trigonal CaYRh2As2 in P-3m1; r2SCAN meta-GGA; As 4p orbital occupancy per atom 3.9; EF-referenced center of mass of the occupied As 4p partial DOS -3.62 eV
orthorhombic perovskite SrUO3; r2SCAN+U; U 6d orbital occupancy per atom 1.5; normalized first moment of the occupied U 6d projected density of states about the VBM -5.26 eV; U 5f orbital occupancy per atom 2.8; normalized first moment of the occupied U 5f projected density of states about the VBM -1.54 eV; O 2p orbital occupancy per atom 4.9; normalized first moment of the occupied O 2p projected density of states about the VBM -4.43 eV
hexagonal SrSb2O6 in P63/mcm; r2SCAN meta-GGA; Sb 5s orbital occupancy per atom 0.7; normalized first moment of the occupied Sb 5s projected density of states about the VBM -7.39 eV; Sb 5p orbital occupancy per atom 1.1; normalized first moment of the occupied Sb 5p projected density of states about the VBM -3.99 eV; O 2p orbital occupancy per atom 5.1; normalized first moment of the occupied O 2p projected density of states about the VBM -1.85 eV
ZrVFe in Imma; r2SCAN meta-GGA; Zr 4d orbital occupancy per atom 3.2; EF-referenced center of mass of the occupied Zr 4d partial DOS -1.83 eV; V 3d orbital occupancy per atom 3.9; EF-referenced center of mass of the occupied V 3d partial DOS -1.74 eV; Fe 3d orbital occupancy per atom 6.7; EF-referenced center of mass of the occupied Fe 3d partial DOS -2.58 eV
tetragonal Ba2MnZn2As2O2 in I4/mmm; r2SCAN meta-GGA; As 4s orbital occupancy per atom 1.8; EF-referenced center of mass of the occupied As 4s partial DOS -11.78 eV; As 4p orbital occupancy per atom 4.6; EF-referenced center of mass of the occupied As 4p partial DOS -3.63 eV; O 2p orbital occupancy per atom 5.2; EF-referenced center of mass of the occupied O 2p partial DOS -4.47 eV
Cs6Au2O in P21/c; r2SCAN meta-GGA; Cs 5p orbital occupancy per atom 5.9; EF-referenced center of mass of the occupied Cs 5p partial DOS -10.64 eV; Au 5d orbital occupancy per atom 9.9; EF-referenced center of mass of the occupied Au 5d partial DOS -4.17 eV; O 2p orbital occupancy per atom 5.4; EF-referenced center of mass of the occupied O 2p partial DOS -2.08 eV
Ba2Rh5As4 in Fmmm; r2SCAN meta-GGA; Ba 5p orbital occupancy per atom 6.0; EF-referenced center of mass of the occupied Ba 5p partial DOS -13.65 eV; Rh 4d orbital occupancy per atom 8.4; EF-referenced center of mass of the occupied Rh 4d partial DOS -2.77 eV; As 4s orbital occupancy per atom 1.6; EF-referenced center of mass of the occupied As 4s partial DOS -11.98 eV
orthorhombic VMoRuPt in Pmmm; r2SCAN meta-GGA; V 3d orbital occupancy per atom 3.8; EF-referenced center of mass of the occupied V 3d partial DOS -1.83 eV; Mo 4d orbital occupancy per atom 5.2; EF-referenced center of mass of the occupied Mo 4d partial DOS -2.74 eV; Ru 4d orbital occupancy per atom 7.3; EF-referenced center of mass of the occupied Ru 4d partial DOS -2.73 eV
Zr5Rh6Zn in Immm; r2SCAN meta-GGA; Zr 4d orbital occupancy per atom 2.9; EF-referenced center of mass of the occupied Zr 4d partial DOS -3.18 eV; Rh 4d orbital occupancy per atom 8.4; EF-referenced center of mass of the occupied Rh 4d partial DOS -3.20 eV; Zn 3d orbital occupancy per atom 10; EF-referenced center of mass of the occupied Zn 3d partial DOS -7.35 eV
trigonal NaCoIO6 in P312; r2SCAN meta-GGA; Co 3d orbital occupancy per atom 7.0; normalized first moment of the occupied Co 3d projected density of states about the VBM -2.63 eV; I 5p orbital occupancy per atom 1.4; normalized first moment of the occupied I 5p projected density of states about the VBM -6.57 eV; O 2p orbital occupancy per atom 4.9; normalized first moment of the occupied O 2p projected density of states about the VBM -3.01 eV
monoclinic Mg2Nb2O7 in C2/m; r2SCAN meta-GGA; Nb 4d orbital occupancy per atom 2.6; normalized first moment of the occupied Nb 4d projected density of states about the VBM -3.38 eV; O 2p orbital occupancy per atom 5.0; normalized first moment of the occupied O 2p projected density of states about the VBM -2.07 eV
monoclinic C4H8K2N4NiO10 in P21/c; r2SCAN+U+rVV10; O 2p orbital occupancy per atom 4.7; normalized first moment of the occupied O 2p projected density of states about the VBM -4.87 eV; N 2p orbital occupancy per atom 3.4; normalized first moment of the occupied N 2p projected density of states about the VBM -5.45 eV; H 1s orbital occupancy per atom 0.4; normalized first moment of the occupied H 1s projected density of states about the VBM -8.42 eV
orthorhombic ZrCu5Al7 in Imm2; r2SCAN meta-GGA; Zr 4d orbital occupancy per atom 3.4; EF-referenced center of mass of the occupied Zr 4d partial DOS -2.26 eV; Cu 3d orbital occupancy per atom 9.7; EF-referenced center of mass of the occupied Cu 3d partial DOS -4.21 eV; Al 3p orbital occupancy per atom 2.4; EF-referenced center of mass of the occupied Al 3p partial DOS -4.31 eV
orthorhombic ZrTi2Au in Ama2; r2SCAN meta-GGA; Zr 4d orbital occupancy per atom 3.3; EF-referenced center of mass of the occupied Zr 4d partial DOS -1.65 eV; Ti 3d orbital occupancy per atom 2.9; EF-referenced center of mass of the occupied Ti 3d partial DOS -1.13 eV; Au 5d orbital occupancy per atom 9.4; EF-referenced center of mass of the occupied Au 5d partial DOS -5.40 eV
rhombohedral AgCoS2 in R-3m; r2SCAN meta-GGA; Ag 4d orbital occupancy per atom 9.8; normalized first moment of the occupied Ag 4d projected density of states about the VBM -4.14 eV; Co 3d orbital occupancy per atom 7.6; normalized first moment of the occupied Co 3d projected density of states about the VBM -1.81 eV; S 3p orbital occupancy per atom 4.6; normalized first moment of the occupied S 3p projected density of states about the VBM -3.83 eV
tetragonal CsK2Au3 in P4/mmm; r2SCAN meta-GGA; Cs 5p orbital occupancy per atom 6.0; normalized first moment of the occupied Cs 5p projected density of states about the VBM -9.50 eV; K 3p orbital occupancy per atom 6.0; normalized first moment of the occupied K 3p projected density of states about the VBM -14.51 eV; Au 5d orbital occupancy per atom 9.9; normalized first moment of the occupied Au 5d projected density of states about the VBM -3.08 eV